First-principles data

monoclinic AlSBr (No. 12) by r2SCAN+rVV10 => electric field gradient (EFG) Vzz at aluminum nuclei -1.48 ×10²¹ V/m², η of the EFG at Al 0.99, magnitude of CQ(Al) 5.24 MHz, highest Al NQR frequency 1.39 MHz, electric field gradient (EFG) Vzz at sulfur nuclei -3.81 ×10²¹ V/m², η of the EFG at S 0.92
tetragonal LiAcOBr2 (No. 129) by DFT (r2SCAN) => electric field gradient (EFG) Vzz at oxygen nuclei 0.46 ×10²¹ V/m², η of the EFG at O 0.00, magnitude of CQ(O) 0.283 MHz, highest O NQR frequency 0.085 MHz